First-principles data

With r²SCAN+SOC, we obtain for holes in Ag2CdSiSe3S in Cm (remark: The undoped crystal's own electrons and holes change the coefficient by 10 μV/K or more up to 10¹⁸ per cm³ at 900 K, and the second set's often at heavier doping and lower temperature too. Those values hang on the gap, and on giving electrons and holes the same relaxation time. r2SCAN usually makes a gap too narrow. HSE06 gives these bands a gap of 1.51 eV) an absolute Seebeck coefficient S(T = 600 K) at doping level N = 1e+18 cm⁻³ of 647 uV/K, an absolute Seebeck coefficient S(T = 600 K) at doping level N = 1e+19 cm⁻³ of 450 uV/K, an absolute Seebeck coefficient S(T = 600 K) at doping level N = 1e+20 cm⁻³ of 260 uV/K and an absolute Seebeck coefficient S(T = 600 K) at doping level N = 1e+21 cm⁻³ of 112 uV/K. With HSE06+SOC, we obtain for electrons as charge carriers in tungstia in Cmcm an absolute Seebeck coefficient S(T = 600 K) at doping level N = 1e+18 cm⁻³ of -584 uV/K, an absolute Seebeck coefficient S(T = 600 K) at doping level N = 1e+19 cm⁻³ of -391 uV/K, an absolute Seebeck coefficient S(T = 600 K) at doping level N = 1e+20 cm⁻³ of -224 uV/K and an absolute Seebeck coefficient S(T = 600 K) at doping level N = 1e+21 cm⁻³ of -79 uV/K. Calculations on holes in the valence band of C₁₂H₈FeN₁₀ in C2/m with r²SCAN+SOC yield an absolute Seebeck coefficient S(T = 600 K) at doping level N = 1e+18 cm⁻³ of 729 uV/K, an absolute Seebeck coefficient S(T = 600 K) at doping level N = 1e+19 cm⁻³ of 530 uV/K, an absolute Seebeck coefficient S(T = 600 K) at doping level N = 1e+20 cm⁻³ of 332 uV/K and an absolute Seebeck coefficient S(T = 600 K) at doping level N = 1e+21 cm⁻³ of 129 uV/K. Calculations on electrons as charge carriers in barium digermanate in Cmce with r²SCAN+SOC yield an absolute Seebeck coefficient S(T = 600 K) at doping level N = 1e+18 cm⁻³ of -443 uV/K, an absolute Seebeck coefficient S(T = 600 K) at doping level N = 1e+19 cm⁻³ of -250 uV/K and an absolute Seebeck coefficient S(T = 600 K) at doping level N = 1e+20 cm⁻³ of -92 uV/K. Calculations on holes in the valence band of BaCu₂SiS₄ in I222 with HSE06+SOC yield an absolute Seebeck coefficient S(T = 600 K) at doping level N = 1e+18 cm⁻³ of 517 uV/K, an absolute Seebeck coefficient S(T = 600 K) at doping level N = 1e+19 cm⁻³ of 321 uV/K, an absolute Seebeck coefficient S(T = 600 K) at doping level N = 1e+20 cm⁻³ of 143 uV/K and an absolute Seebeck coefficient S(T = 600 K) at doping level N = 1e+21 cm⁻³ of 39 uV/K. With HSE06+SOC, we obtain for holes in AgGeF5 in C2/c (remark: The holes are so heavy that they may hop rather than move in bands, which the calculation assumes) an absolute Seebeck coefficient S(T = 600 K) at doping level N = 1e+18 cm⁻³ of 884 uV/K, an absolute Seebeck coefficient S(T = 600 K) at doping level N = 1e+19 cm⁻³ of 686 uV/K, an absolute Seebeck coefficient S(T = 600 K) at doping level N = 1e+20 cm⁻³ of 487 uV/K and an absolute Seebeck coefficient S(T = 600 K) at doping level N = 1e+21 cm⁻³ of 287 uV/K. With r²SCAN+SOC, we obtain for electrons as charge carriers in cubic double perovskite barium magnesium tungstate an absolute Seebeck coefficient S(T = 600 K) at doping level N = 1e+18 cm⁻³ of -732 uV/K, an absolute Seebeck coefficient S(T = 600 K) at doping level N = 1e+19 cm⁻³ of -534 uV/K, an absolute Seebeck coefficient S(T = 600 K) at doping level N = 1e+20 cm⁻³ of -337 uV/K and an absolute Seebeck coefficient S(T = 600 K) at doping level N = 1e+21 cm⁻³ of -154 uV/K. Calculations on electrons in RbNbB2O6 in Pmn21 with r²SCAN+SOC yield an absolute Seebeck coefficient S(T = 600 K) at doping level N = 1e+18 cm⁻³ of -655 uV/K, an absolute Seebeck coefficient S(T = 600 K) at doping level N = 1e+19 cm⁻³ of -458 uV/K, an absolute Seebeck coefficient S(T = 600 K) at doping level N = 1e+20 cm⁻³ of -268 uV/K and an absolute Seebeck coefficient S(T = 600 K) at doping level N = 1e+21 cm⁻³ of -106 uV/K.